Computed values

Formula	Space group	Theory	Spin-splitting energy ΔE (VB) [meV]	k-linear spin-splitting coefficient of the valence band [eV Å]	Conduction-electron spin splitting [meV]	k-linear conduction-band spin-splitting coefficient [eV Å]
La2(HPO3)3	Pnma	r²SCAN + spin-orbit coupling	0.00	0.00	0.00	0.00